Computed values

## AgIn3As2Se2 (P-4m2)
r2SCAN+rVV10, harmonic results
r2SCAN+rVV10 maximum phonon frequency ω_max: 236 cm^-1
vibrational entropy at 298 K (dispersion-corrected r2SCAN): 332.0 J/(mol K)
wavenumber of the largest-magnitude imaginary phonon at the r2SCAN level including dispersion interactions (negative by convention, 0 if none): 0 cm^-1
r2SCAN rms vibrational amplitude of In per Cartesian direction at 0 K: 0.0427 Å
mean force constant of In (r2SCAN): 131 N/m
1D u_rms(In) at 298 K (r2SCAN+rVV10): 0.1186 Å

## MgBe₂S₃ (Imm2, no. 44)
r2SCAN, harmonic results
r2SCAN ratio of the top to the bottom of the first phonon gap (1 if gapless): 1.04
DFT-r2SCAN zero point energy: 63.5 meV atom⁻¹
vib. entropy (298 K, r2SCAN): 111.0 J/(mol K)

## ZnNiCr₄Se₈ (F4̄3m, no. 216)
DFT (r2SCAN) results
energy above hull (E_hull): 5 meV atom⁻¹
cohesive energy of the solid: 3.66 eV atom⁻¹
electronic density of states at the Fermi level N(EF): 0.05 per eV per atom
bare electronic specific heat coefficient γ: 1.7 mJ/(mol K²)
crystallographic density Dx: 5.58 g cm⁻³

## La₂MgGa (P4/mmm, no. 123)
DFT (r2SCAN) results
energy above hull (E_hull): 73 meV atom⁻¹
cohesive energy of the solid: 3.46 eV atom⁻¹
electronic density of states at the Fermi level N(EF): 1.11 per eV per atom
bare electronic specific heat coefficient γ: 10.44 mJ/(mol K²)
crystallographic density Dx: 5.37 g cm⁻³

## indium β-alumina (InAl₁₁O₁₇)
r2SCAN, quasi-harmonic to first order, at constant pressure, with the electrons' part, if any results
heat capacity at constant pressure at 300 K (r2SCAN): 476 J/(mol K)

## B11 TiAg (P4/nmm), +2.4% uniaxial strain along [110]
PBEsol+DMFT results
electronic specific heat coefficient: 1.754 mJ/(mol K²)

## La2RhPt4Ga3 (P-4m2)
DFT (r2SCAN) results
energy above hull (E_hull): 81 meV atom⁻¹
cohesive energy of the solid: 5.42 eV atom⁻¹
electronic density of states at the Fermi level N(EF): 0.68 per eV per atom
bare electronic specific heat coefficient γ: 15.9 mJ/(mol K²)
crystallographic density Dx: 11.84 g cm⁻³
formation enthalpy with spin-orbit coupling: -0.945 eV atom⁻¹

## Ba₄BiS₂ (Cmcm, no. 63)
r2SCAN+rVV10 results
energy above hull (E_hull): 53 meV atom⁻¹
cohesive energy of the solid: 4.30 eV atom⁻¹
electronic density of states at the Fermi level N(EF): 0.09 per eV per atom
bare electronic specific heat coefficient γ: 1.47 mJ/(mol K²)
crystallographic density Dx: 5.02 g cm⁻³
formation enthalpy with spin-orbit coupling: -1.782 eV atom⁻¹